With r2SCAN meta-GGA, we obtain for orthorhombic LaNi2Pt3 (space group Cmmm) (remark: another spin order may be lower) a total spin moment of 1.55 μB per formula unit.